First-principles data

With DFT-PBEsol, we obtain for monoclinic Cd₂MgO₆W in P2₁/c a cell volume (Z = 2) of 228.0 Å³.
Calculations on La5ScIn2N2 in I4/mmm with SCAN+rVV10 yield a unit cell volume (20 atoms) of 501.7 Å³ and a volume per atom of 25.08 Å³.
Calculations on orthorhombic Co₂CuGe₃ in P2₁2₁2₁ with DFT-r2SCAN yield a conventional cell volume (24 atoms) of 323.0 Å³ and a volume per atom of 13.46 Å³.
Calculations on tetragonal MgSbTa in P4/nmm with DFT (LDA) yield a unit-cell volume of 122.2 Å³ and a number of formula units Z of 2.
With DFT-PBEsol, we obtain for hexagonal tantalum diboride a unit cell volume (3 atoms) of 27.15 Å³.
With DFT-PBEsol, we obtain for trigonal AlGa₂N₂P in P3m1 a volume of the unit cell of 82.33 Å³ and a number of atoms in the cell of 6.
Calculations on monoclinic Ag₂AsBiO₆ in C2 with SevenNet-0 (machine-learned potential) yield a unit cell volume of 292.8 Å³, a number of atoms in the cell of 20 and a volume per atom of 14.64 Å³.
With HSEsol, we obtain for sulvanite-type copper niobium sulfide a unit cell volume of 164.2 Å³ and a number of atoms in the cell of 8.
With DFT-r2SCAN, we obtain for tetragonal Al₂Cu₂MnNi in P4/mmm a unit cell volume of 75.48 Å³ and a number of formula units Z of 1.
With DFT-PBEsol, we obtain for tetragonal Ca₂GaIrN in P4/mmm a unit cell volume (Z = 1) of 92.59 Å³ and a volume per atom of 18.52 Å³.
Calculations on MnV3Se8 in P-3m1 with r2SCAN+rVV10 yield a conventional cell volume (Z = 1) of 247.3 Å³ and a volume per atom of 20.61 Å³.
Calculations on hexagonal MgRhSc in P6̄2m with vdW-DF3-opt1 yield a volume of the unit cell of 161.1 Å³ and a number of atoms in the cell of 9.
With WC, we obtain for cubic MgNi₂Sn in Fm3̄m a volume of the conventional unit cell of 226.8 Å³ and a number of atoms in the cell of 16.
With PET-OMAD-S (machine-learned potential), we obtain for orthorhombic Ge₂Si₂TiV in F222 a cell volume of 335.7 Å³ and a number of formula units Z of 4.
With DFT-r2SCAN, we obtain for tetragonal Br₂Cl₄Cs₂Ge in I4/mmm a unit cell volume of 580.6 Å³ and a number of formula units Z of 2.
Calculations on Zr6AlSn in P4/mmm with optB88-vdW yield a volume of the conventional unit cell of 172.2 Å³ and a number of formula units Z of 1.